We ran DFT-r2SCAN on Co4Fe3Ge (P4/mmm) (at 4 GPa) and found that its magnetization M is 1.96 μB/atom.

When As4Fe2Ni2Pd (P4/mmm) is calculated with r2SCAN+rVV10 (remark: the magnetic order is undecided), the magnetization M is 0.57 μB/atom.

When Y2Hf3N6 (C2/m) is calculated with DFT-HSE06, the magnetization M is 0.00 μB/atom.

When ScTi4CoPd14 (P4/mmm) is calculated with DFT-PBEsol (remark: the magnetic order is undecided), the magnetization M is 0.06 μB/atom.

When Mn2NbTe6 (C2/m) ((010) biaxial strain, ε = +1.6%) is calculated with DFT-HSE06, the magnetization M is 0.69 μB/atom.

When FeHf2N (R-3m) is calculated with PBEsol+SOC, the magnetization M is 0.24 μB/atom.

We ran DFT-r2SCAN on MgCrBr6 (R-3) and found that its magnetization M is 0.25 μB/atom.

We ran DFT-HSE06 on Ca5O6Sr (C2/m) and found that its magnetization M is 0.00 μB/atom.

When C10H12Br2CuN4O2 (P-1) (at 4 GPa) is calculated with optB86b-vdW, the magnetization M is 0.00 μB/atom.

We ran r2SCAN+U on Li6Mn2O7 (P-1) and found that its magnetization M is 0.00 μB/atom.

We ran r2SCAN+rVV10 on SrPt3O6 (Cmmm) and found that its magnetization M is 0.00 μB/atom.

When FrNpF6 (P-1) is calculated with r2SCAN+U, the magnetization M is 0.25 μB/atom.

When Be3Ni2Si (R3m) is calculated with DFT-r2SCAN, the magnetization M is 0.00 μB/atom.

We ran DFT-r2SCAN on Fe2Ni (C2/m) and found that its magnetization M is 2.13 μB/atom.

We ran r2SCAN+U on HgNi3XeO8 (R-3m) and found that its magnetization M is 0.00 μB/atom.

We ran r2SCAN+rVV10 on CrNbTe4 (P2/m) and found that its magnetization M is 0.00 μB/atom.

We ran AM05 on LiCeS2 (R-3m) and found that its magnetization M is 0.25 μB/atom.

We ran DFT-r2SCAN on AgF3Ge (C2/m) and found that its magnetization M is 0.00 μB/atom.

We ran DFT-r2SCAN on InPd3Sc4 (Im-3m) and found that its magnetization M is 0.00 μB/atom.

When the (110) surface plane of protactinium tetrachloride (PaCl4) (I4_1/amd) (film thickness 8.8 Å) is calculated with DFT-r2SCAN, the magnetization M is 0.20 μB/atom.

When a L21 AlCo2Ti(110) slab (film thickness 8.1 Å) is calculated with WC, the magnetization M is 0.00 μB/atom.

We ran DFT-r2SCAN on In3N2Y7 (Cmmm) and found that its magnetization M is 0.00 μB/atom.

When Ni2O6RuTa (R3) is calculated with DFT-PBEsol, the magnetization M is 0.10 μB/atom.

When Ac4Al3O12V (Im-3m) is calculated with r2SCAN+U, the magnetization M is 0.10 μB/atom.